## LAH (LiAlH<sub>4</sub>) (space group P2<sub>1</sub>/c)
PBE0 results
cell volume (12 atoms): 101.2 Å³

## Zr2PdCu3Al2 (space group P3m1)
EAM (force field) results
cell volume (8 atoms): 131.8 Å³
volume per atom: 16.48 Å³

## CdTiPAs (space group R3m)
PET-MAD-S 1.6 (machine-learned potential) results
cell volume (hexagonal axes, 12 atoms): 296.7 Å³
volume per atom: 24.72 Å³

## WAl2Cu (space group P4/mmm)
PBEsol results
cell volume: 56.25 Å³
number of formula units Z: 1

## ULa2Na3S6 (space group C2/m)
r2SCAN results
cell volume: 602.4 Å³
number of formula units Z: 2

## Sc<sub>4</sub>Co<sub>2</sub>Au (space group R-3m)
PBEsol results
cell volume (hexagonal axes, 21 atoms): 367.2 Å³
volume per atom: 17.49 Å³

## YLuSi2 (space group Amm2)
r2SCAN results
cell volume (8 atoms): 166.3 Å³

## K2NiF4-type Sr<sub>2</sub>ZrO<sub>4</sub>
PBE results
cell volume: 220.6 Å³
number of formula units Z: 2
volume per atom: 15.76 Å³

## CrMoO<sub>6</sub> (space group Pmm2)
PBE results
cell volume (8 atoms): 122.3 Å³

## MgCuAgI<sub>4</sub> (space group Ama2)
PBEsol results
cell volume (Z = 4): 943.3 Å³

## Ni<sub>3</sub>Ir<sub>4</sub> (space group I4/mmm)
MACE-MPA-0 (machine-learned potential) results
cell volume (Z = 2): 184.3 Å³

## Ga<sub>4</sub>Al<sub>2</sub>AsSb<sub>5</sub> (space group C2)
MACE-MPA-0 (machine-learned potential) results
cell volume: 688.4 Å³
number of atoms in the cell: 24
volume per atom: 28.68 Å³